First-principles data

| crystal | space group | system | theory | remark | result |
|---|---|---|---|---|---|
| CrB-type zirconium monosilicide(010) surface | - | slab: large | RPBE | - | DFT-RPBE adsorption energy E_ads of H -0.29 eV; RPBE Ead(OH) -1.458 eV; ΔE(*H) − ΔE(*OH) (GGA-RPBE) 1.17 eV |
| In3TeS3 | I-43m | (100) surface | RPBE | - | DFT-RPBE adsorption energy E_ads of H 0.48 eV; RPBE Ead(OH) 0.33 eV; ΔE(*H) − ΔE(*OH) (GGA-RPBE) 0.14 eV |
| lanthanum ruthenium boride LaRu2B2 | #70 | (111) surface, slab: large | RPBE | - | DFT-RPBE adsorption energy E_ads of H -0.73 eV; DFT-RPBE adsorption energy E_ads of N -0.92 eV; DFT-RPBE ΔΔE_ads(H − N) 0.19 eV |
| intermetallic Ni2Pt7(019) surface | #71 | - | RPBE | - | DFT-RPBE adsorption energy E_ads of H -0.41 eV; DFT-RPBE adsorption energy E_ads of S -1.60 eV; DFT-RPBE ΔΔE_ads(H − S) 1.19 eV |
| Cu24AsSe6S5 | P1 | (001) surface, slab: large | RPBE | relaxed again to a c axis 11% longer than its try's | DFT-RPBE adsorption energy E_ads of H 0.52 eV |
| InAsTe3 | P21/m | (001) surface | RPBE | - | DFT-RPBE adsorption energy E_ads of H 0.80 eV |